{"compound": "palladium gold boride Pd₃AuB", "space_group": "Amm2, No. 38", "method": "r²SCAN", "unscreened plasma energy of free electrons [eV]": 5.99, "least unscreened plasma energy over polarisations [eV]": 5.88, "lowest plasmon [eV]": 21.51, "plasmonic quality −ε1/ε2 at 633 nm": 0.33, "sunlight absorbed by an opaque piece [%]": 38, "daylight through a 10 nm film [%]": 33}
{"compound": "thallium silver iodide TlAgI₂", "space_group": "I4/mcm, No. 140", "method": "HSE06 with spin–orbit coupling", "undoped conductivity over relaxation time (900 K) [×10¹⁸ per Ω m s]": 9.2e-05}
{"compound": "amorphous Sr44Si37Al19 oxide", "method": "r²SCAN", "remark": "a learned potential made the glass", "formation energy [eV/atom]": -3.170}
{"compound": "barium europium ruthenium oxide Ba₂EuRuO₆", "space_group": "C2/m, No. 12", "method": "r²SCAN", "distance to the next valence band of its spin [eV]": 0.12}
{"compound": "CaMnPd₆ intermetallic", "space_group": "P4/mmm, No. 123", "method": "r²SCAN", "resistivity times mean free path along worst axis [×10⁻¹⁶ Ω m²]": 23.3}
{"compound": "Cs2CoI4", "space_group": "Pnma", "method": "r2SCAN+U+rVV10", "formation energy [eV per atom]": -1.19}
{"compound": "Lu2MnS4", "space_group": "Fd-3m", "system": "at 600 K", "method": "r²SCAN", "frequency below which heat is carried (50%) [cm-1]": 29, "frequency below which heat is carried (90%) [cm-1]": 81}
{"compound": "barium nickel arsenide BaNi₃As₃", "space_group": "Pm3̄n, No. 223", "method": "r²SCAN", "interband ε2 (3 eV)": 3.2, "interband ε2 (5 eV)": 7.4}
{"compound": "Ca₂Mg₁₂Ga₇ intermetallic", "space_group": "P3̄, No. 147", "method": "r²SCAN", "calculated band gap [eV]": 0.00}
{"compound": "MnFe3P4", "space_group": "Pm", "method": "HSE", "calculated band gap [eV]": 0.00}
{"compound": "Nb₆VFe intermetallic", "space_group": "I4/mmm, No. 139", "method": "r2SCAN with spin–orbit coupling", "orbital moments (spins along [110], V) [μB]": -0.037, "orbital moments (spins along c, V) [μB]": -0.028}
{"compound": "scheelite-type RbIO₄", "system": "Cl replacing O (ClO)", "method": "r2SCAN with HSE06 band edges", "transition level above valence band (+1/0) [eV]": 2.55, "transition level below conduction band (+1/0) [eV]": 2.02, "transition level above valence band (0/-1) [eV]": 2.58, "transition level below conduction band (0/-1) [eV]": 1.98}
{"compound": "Ce2Co2PbGeH2", "space_group": "P4mm", "method": "GGA-PBEsol", "volume [Å³ per atom]": 15.4}
{"compound": "tantalum iron boride Ta₃Fe₅B₂", "space_group": "P4/mbm, No. 127", "method": "r²SCAN", "nearest neighbours (Fe–B) [Å]": 2.09, "nearest neighbours (Ta–Fe) [Å]": 2.52, "nearest neighbours (Ta–B) [Å]": 2.53}
{"compound": "Cs2Te", "space_group": "Pnma", "method": "r2SCAN+rVV10", "bulk modulus [GPa]": 9}
{"compound": "La₈Pd₅Pt intermetallic", "space_group": "I4̄, No. 82", "method": "r²SCAN", "electrons per atom (filled shells, Pt 5d)": 8.9, "band centre from the Fermi level (filled shells, Pt 5d) [eV]": -3.78}